Simulation summary

[r²SCAN] EuPd3B (space group Pm-3m): interband ε2 (0.5 eV) = 81, interband ε2 (0.75 eV) = 33, interband ε2 (1 eV) = 20, interband ε2 (1.25 eV) = 14, interband ε2 (1.5 eV) = 11, interband ε2 (2 eV) = 18
[r2SCAN+rVV10] K8CaTe6 (space group I-42m): interband ε2 (0.5 eV) = 1.2, interband ε2 (0.75 eV) = 0.40, interband ε2 (1 eV) = 0.13, interband ε2 (1.25 eV) = 0.05, interband ε2 (1.5 eV) = 0.03, interband ε2 (2 eV) = 0.02
[r²SCAN] Ca3Pd2Au7 (space group R-3m): interband ε2 (0.5 eV) = 108, interband ε2 (0.75 eV) = 48, interband ε2 (1 eV) = 30, interband ε2 (1.25 eV) = 18, interband ε2 (1.5 eV) = 15, interband ε2 (2 eV) = 11
[r²SCAN] Ba5In2Al3Sn (space group P-6m2): interband ε2 (3 eV) = 16, interband ε2 (5 eV) = 4.1
[r²SCAN] Ga3FeSr (space group Pm-3m): interband ε2 (0.5 eV) = 11, interband ε2 (0.75 eV) = 22, interband ε2 (1 eV) = 15, interband ε2 (1.25 eV) = 16, interband ε2 (1.5 eV) = 30, interband ε2 (2 eV) = 25
[r²SCAN] Zn2AuNi (space group I4/mmm): interband ε2 (0.5 eV) = 27, interband ε2 (0.75 eV) = 22, interband ε2 (1 eV) = 17, interband ε2 (1.25 eV) = 14, interband ε2 (1.5 eV) = 13, interband ε2 (2 eV) = 12
[r²SCAN] Al4PtSr (space group Cmcm): interband ε2 (3 eV) = 13, interband ε2 (5 eV) = 5.5
[r²SCAN] Pd4La2Sb3As (space group P-4m2): interband ε2 (0.5 eV) = 68, interband ε2 (0.75 eV) = 44, interband ε2 (1 eV) = 31, interband ε2 (1.25 eV) = 17, interband ε2 (1.5 eV) = 13, interband ε2 (2 eV) = 15
[r²SCAN] HfOsGe (space group P-62m): interband ε2 (0.5 eV) = 20, interband ε2 (0.75 eV) = 30, interband ε2 (1 eV) = 23, interband ε2 (1.25 eV) = 18, interband ε2 (1.5 eV) = 16, interband ε2 (2 eV) = 11
[r²SCAN] Cu2Sr2AsP (space group P-6m2): interband ε2 (0.5 eV) = 0.02, interband ε2 (0.75 eV) = 0.09, interband ε2 (1 eV) = 0.21, interband ε2 (1.25 eV) = 0.35, interband ε2 (1.5 eV) = 1.1, interband ε2 (2 eV) = 9.4
[r²SCAN] Ni2Co (space group I41/amd): interband ε2 (3 eV) = 13, interband ε2 (5 eV) = 3.8
[r²SCAN] Al2Pd4Y3 (space group C2/m): interband ε2 (0.5 eV) = 102, interband ε2 (0.75 eV) = 55, interband ε2 (1 eV) = 29, interband ε2 (1.25 eV) = 22, interband ε2 (1.5 eV) = 17, interband ε2 (2 eV) = 10
[r²SCAN] La2Ni3As (space group Fmmm): interband ε2 (3 eV) = 11, interband ε2 (5 eV) = 7.1
[r²SCAN] Al5CuRh4 (space group P4/mmm): interband ε2 (3 eV) = 10, interband ε2 (5 eV) = 6.3
[r²SCAN] Ag5AuSn2 (space group Pbam): interband ε2 (0.5 eV) = 86, interband ε2 (0.75 eV) = 49, interband ε2 (1 eV) = 25, interband ε2 (1.25 eV) = 17, interband ε2 (1.5 eV) = 13, interband ε2 (2 eV) = 10
[r²SCAN] ordered Mg0.5Zn0.5 (space group Pnma): interband ε2 (3 eV) = 8.7, interband ε2 (5 eV) = 1.4